r2SCAN+rVV10 predicts that glassy Ge<sub>44</sub>As<sub>6</sub>Te<sub>50</sub> (at.%) (remark: a learned potential made the glass) has a vibrational specific heat (harmonic, T = 500 K) of 0.246 J g⁻¹ K⁻¹ and a vibrational specific heat (harmonic, T = 600 K) of 0.247 J g⁻¹ K⁻¹.
r2SCAN+rVV10 gives glassy Al<sub>0.89</sub>La<sub>0.11</sub>O<sub>0.704</sub>N<sub>0.531</sub> (remark: a learned potential made the glass) a vibrational specific heat (harmonic, T = 500 K) of 0.806 J g⁻¹ K⁻¹ and a vibrational specific heat (harmonic, T = 600 K) of 0.847 J g⁻¹ K⁻¹.
r2SCAN+rVV10 gives glassy Sb<sub>22</sub>Te<sub>78</sub> (at.%) (remark: a learned potential made the glass) a vibrational specific heat (harmonic, T = 500 K) of 0.196 J g⁻¹ K⁻¹ and a vibrational specific heat (harmonic, T = 600 K) of 0.196 J g⁻¹ K⁻¹.
r²SCAN predicts that melt-quenched amorphous Fe<sub>76</sub>Co<sub>14</sub>B<sub>10</sub> (at.%) (remark: a learned potential made the glass; some cells are partly ordered) has a vibrational specific heat (harmonic, T = 500 K) of 0.460 J g⁻¹ K⁻¹ and a vibrational specific heat (harmonic, T = 600 K) of 0.466 J g⁻¹ K⁻¹.